Simulation summary

tetragonal O6Sc2W in No. 136, scandium vacancy defect, defect formation energy minimized over growth conditions / r2SCAN with HSE06 band edges / formation energy with Fermi level in mid gap 1.87 eV
BeAl2SiN4 in I-42m, Al vacancy, in the growth that favours it most / r2SCAN with HSE06 band edges / formation energy with Fermi level in mid gap 7.44 eV
tetragonal Ag2GeHgS4 in No. 121, mercury vacancy defect, defect formation energy minimized over growth conditions / r2SCAN with HSE06 band edges (remark: further charges may be stable) / formation energy with Fermi level in mid gap 1.32 eV
orthorhombic S4Y2Zn in No. 62, yttrium interstitial, defect formation energy minimized over growth conditions / r2SCAN with HSE06 band edges (remark: further charges may be stable) / formation energy with Fermi level in mid gap 0.54 eV
orthorhombic Bi2Se3, hydrogen interstitial, defect formation energy minimized over growth conditions / r2SCAN+rVV10 with HSE06 band edges / formation energy with Fermi level in mid gap 0.92 eV
monoclinic HLiO3PTl in No. 5, lithium vacancy defect, at the chemical potentials of the host's decomposition phases / r2SCAN+rVV10 with HSE06 band edges (remark: further charges may be stable) / formation energy with Fermi level in mid gap 0.96 eV
tetragonal CdGeN2 in No. 122, nitrogen vacancy defect, at the chemical potentials of the host's decomposition phases / r2SCAN with HSE06 band edges / formation energy with Fermi level in mid gap 1.36 eV
monoclinic BaO8P2Si in No. 12, barium vacancy defect, defect formation energy minimized over growth conditions / r2SCAN with HSE06 band edges / formation energy with Fermi level in mid gap -0.68 eV
In2(CN2)3 in R-3c, interstitial H, in the growth that favours it most / r2SCAN with HSE06 band edges / formation energy with Fermi level in mid gap 0.71 eV
monoclinic Sb2Te3 in No. 12, antimony interstitial, defect formation energy minimized over growth conditions / r2SCAN+rVV10 with HSE06 band edges (remark: further charges may be stable; From another starting structure this defect rearranged the whole cell, so a lower form exists, its energies are upper limits, and its levels may be wrong) / formation energy with Fermi level in mid gap 1.24 eV
tetragonal AgAl2CuTe4 in No. 82, magnesium substitutional on copper, defect formation energy minimized over growth conditions / r2SCAN+rVV10 with HSE06 band edges / formation energy with Fermi level in mid gap 0.69 eV
Zn3BeSe4 in P-43m, interstitial Se, in the growth that favours it most / r2SCAN with HSE06 band edges / formation energy with Fermi level in mid gap 2.47 eV
trigonal N3Sc2Y in No. 164, holmium substitutional on yttrium, defect formation energy minimized over growth conditions / r2SCAN with HSE06 band edges / formation energy with Fermi level in mid gap 0.01 eV
tetragonal Ba4In2Se5Te2 in No. 127, potassium substitutional on barium, Wyckoff 4e, fractional coordinates (0, 0, 0.29), defect formation energy minimized over allowed chemical potentials / r2SCAN+rVV10 with HSE06 band edges (remark: further charges may be stable) / formation energy with Fermi level in mid gap -0.07 eV
orthorhombic ordered CdTe0.75S0.25 in No. 25, thulium substitutional on cadmium, 1b site (0, 0.5, 0.06), under growth conditions most favorable to the defect / r2SCAN+rVV10 with HSE06 band edges / formation energy with Fermi level in mid gap 1.28 eV
orthorhombic As4Mg5Rb2 in No. 63, arsenic interstitial, defect formation energy minimized over growth conditions / r2SCAN+rVV10 with HSE06 band edges / formation energy with Fermi level in mid gap 1.92 eV